Calculated properties

r²SCAN+rVV10 gives Na2TlHgCl6 [R3] a ΔE$_{hull}$ of 75 meV/atom, an E$_{coh}$ of 2.68 eV/atom, a density of states at the Fermi energy of 0.31 per eV per atom, a bare Sommerfeld coefficient of 7.3 mJ/(mol K²), a mass density of 4.24 g/cm^3 and a DFT+SOC formation energy of -1.338 eV/atom.
r²SCAN gives CmCuZnAs$_2$ [P3m1] a ΔE$_{hull}$ of 0.0 meV/atom, an E$_{coh}$ of 3.73 eV/atom, a density of states at the Fermi energy of 0.04 per eV per atom, a bare Sommerfeld coefficient of 0.11 ×10⁻⁴ k_B/K per atom, a mass density of 8.73 g/cm^3 and a total magnetic moment of 7 μB per formula unit.
r²SCAN gives Sr$_2$PdCu$_2$ [C2/m] a ΔE$_{hull}$ of 50 meV/atom, an E$_{coh}$ of 3.34 eV/atom, a density of states at the Fermi energy of 0.41 per eV per atom, a bare Sommerfeld coefficient of 4.85 mJ/(mol K²) and a mass density of 5.48 g/cm^3.
As measured, SiC (phase not stated) at ambient pressure has a standard entropy of 16.6 J/(mol K) (298 K). r²SCAN gives 4H-SiC [P63mc] (at 2.5 GPa) an entropy S at T = 298.15 K of 16.064 J/(mol K).
r²SCAN gives HfTiNb [C2/m] a ΔE$_{hull}$ of 64 meV/atom, an E$_{coh}$ of 5.77 eV/atom, a density of states at the Fermi energy of 1.20 per eV per atom, a bare Sommerfeld coefficient of 8.49 mJ/(mol K²), a mass density of 9.20 g/cm^3 and a DFT+SOC formation energy of 0.051 eV/atom.
r²SCAN predicts that HfZr$_5$C$_5$ [C2/m] has a ΔE$_{hull}$ of 51 meV/atom, an E$_{coh}$ of 7.56 eV/atom, a density of states at the Fermi energy of 0.32 per eV per atom, a bare Sommerfeld coefficient of 8.4 mJ/(mol K²), a mass density of 7.41 g/cm^3 and a DFT+SOC formation energy of -0.936 eV/atom.
PBEsol+DMFT gives Ti2Mn3Fe [R-3m] (on the lattice of Sc2Mn3Fe) a Sommerfeld coefficient γ of 53.508 mJ/(mol K²).
r²SCAN predicts that RhCu$_3$Zn$_6$ [P2$_1$/m] has a ΔE$_{hull}$ of 45 meV/atom, an E$_{coh}$ of 2.77 eV/atom, a density of states at the Fermi energy of 0.26 per eV per atom, a bare Sommerfeld coefficient of 6.1 mJ/(mol K²) and a mass density of 8.81 g/cm^3.
r²SCAN gives half-Heusler LuPtBi a lowest optical-branch frequency at the BZ center (negative for an imaginary mode) of 116.9 cm-1, an orientation-averaged linear thermal expansion coefficient α$_L$(300 K) of 9.678 ×10⁻⁶ K⁻¹, a Grüneisen parameter at 300 K of 1.801, a heat capacity at 300 K under constant pressure of 74.46 J/(mol K) and an entropy S at T = 298.15 K of 131.70 J/(mol K).
r²SCAN gives CaPt$_3$AuB [P6/mmm] a ΔE$_{hull}$ of 0.0 meV/atom, an E$_{coh}$ of 5.54 eV/atom, a density of states at the Fermi energy of 0.25 per eV per atom, a bare Sommerfeld coefficient of 3.48 mJ/(mol K²), a mass density of 13.85 g/cm^3 and a DFT+SOC formation energy of -0.724 eV/atom.
r²SCAN, harmonic, at constant volume gives Be$_2$PoTe [Pna2$_1$] a harmonic heat capacity at 298 K by r2SCAN of 84.0 J/(mol K).
r²SCAN predicts that CaLaPd$_2$Ge$_4$ [Amm2] has a ΔE$_{hull}$ of 40 meV/atom, an E$_{coh}$ of 4.47 eV/atom, a density of states at the Fermi energy of 0.38 per eV per atom, a bare Sommerfeld coefficient of 7.12 mJ/(mol K²) and a mass density of 6.82 g/cm^3.
r²SCAN predicts that Zn$_2$As$_2$O$_7$ [C2/c] has a vib. entropy (50 K) of 19 J/(mol K), a vib. entropy (100 K) of 64 J/(mol K), a vib. entropy (200 K) of 154 J/(mol K), a vib. entropy (298 K) of 228 J/(mol K), a vib. entropy (600 K) of 387 J/(mol K) and a vib. entropy (1000 K) of 518 J/(mol K).
r²SCAN gives SrPtAs$_2$ [Cmcm] a ΔE$_{hull}$ of 66 meV/atom, an E$_{coh}$ of 4.22 eV/atom, a density of states at the Fermi energy of 0.29 per eV per atom, a bare Sommerfeld coefficient of 2.72 mJ/(mol K²), a mass density of 8.13 g/cm^3 and a DFT+SOC formation energy of -0.907 eV/atom.
r²SCAN predicts that PdAu$_{15}$ [P$\bar{6}$m2] has a vib. entropy (50 K) of 166 J/(mol K), a vib. entropy (100 K) of 378 J/(mol K), a vib. entropy (200 K) of 634 J/(mol K), a vib. entropy (298 K) of 789 J/(mol K), a vib. entropy (600 K) of 1066 J/(mol K) and a vib. entropy (1000 K) of 1269 J/(mol K).
r²SCAN gives Hf$_6$NbBi$_2$ [P$\bar{6}$2m] a ΔE$_{hull}$ of 47 meV/atom, an E$_{coh}$ of 5.56 eV/atom, a density of states at the Fermi energy of 0.78 per eV per atom, a bare Sommerfeld coefficient of 16.65 mJ/(mol K²), a mass density of 12.92 g/cm^3 and a DFT+SOC formation energy of -0.076 eV/atom.
r²SCAN predicts that Ni$_2$AuSn$_4$ [R$\bar{3}$m] has a ΔE$_{hull}$ of 0.0 meV/atom, an E$_{coh}$ of 3.86 eV/atom, a density of states at the Fermi energy of 0.36 per eV per atom, a bare Sommerfeld coefficient of 5.95 mJ/(mol K²), a mass density of 9.51 g/cm^3 and a DFT+SOC formation energy of -0.182 eV/atom.
PBEsol+DMFT predicts that TaCoGe [P$\bar{4}$3m] has a Sommerfeld coefficient γ of 1.233 mJ/(mol K²).
r²SCAN gives Ba$_2$Sr$_6$IrPd [Fm$\bar{3}$m] a ΔE$_{hull}$ of 58 meV/atom, an E$_{coh}$ of 2.80 eV/atom, a density of states at the Fermi energy of 0.66 per eV per atom, a bare Sommerfeld coefficient of 15.4 mJ/(mol K²), a mass density of 4.02 g/cm^3 and a DFT+SOC formation energy of -0.183 eV/atom.
r²SCAN gives PdSn$_5$ [I4/mcm] a ΔE$_{hull}$ of 156 meV/atom, an E$_{coh}$ of 3.41 eV/atom, a density of states at the Fermi energy of 0.47 per eV per atom, a bare Sommerfeld coefficient of 6.66 mJ/(mol K²), a mass density of 7.60 g/cm^3 and a DFT+SOC formation energy of -0.007 eV/atom.
r²SCAN gives Ho$_3$Co$_2$Zn$_4$ [C2/m] a ΔE$_{hull}$ of 104 meV/atom, a density of states at the Fermi energy of 0.52 per eV per atom, a bare Sommerfeld coefficient of 11.07 mJ/(mol K²), a mass density of 8.66 g/cm^3 and a total magnetic moment without the 4f contribution of 0.00 μB per formula unit.
r²SCAN predicts that Sr2Pd2Sn [Fdd2] has a ΔE$_{hull}$ of 0.0 meV/atom, an E$_{coh}$ of 3.80 eV/atom, a density of states at the Fermi energy of 0.09 per eV per atom, a bare Sommerfeld coefficient of 1.05 mJ/(mol K²), a mass density of 6.49 g/cm^3 and a DFT+SOC formation energy of -0.783 eV/atom.
r²SCAN gives IrIn$_5$ [I4/mcm] a ΔE$_{hull}$ of 12 meV/atom, an E$_{coh}$ of 3.37 eV/atom, a density of states at the Fermi energy of 0.39 per eV per atom, a bare Sommerfeld coefficient of 5.52 mJ/(mol K²), a mass density of 9.37 g/cm^3 and a DFT+SOC formation energy of -0.177 eV/atom.
PET-OMAD-S (machine-learned potential) gives KLiSe [P4/nmm] a lowest optical-branch frequency at the BZ center (negative for an imaginary mode) of 89.96 cm-1, an orientation-averaged linear thermal expansion coefficient α$_L$(300 K) of 29.80 ×10⁻⁶ K⁻¹, a linear thermal expansion coefficient perpendicular to the c axis at 300 K of 25.03 ×10⁻⁶ K⁻¹, a c-axis coefficient of thermal expansion (CTE) at 300 K of 39.35 ×10⁻⁶ K⁻¹, a Grüneisen parameter at 300 K of 1.351 and a heat capacity at 300 K under constant pressure of 72.03 J/(mol K).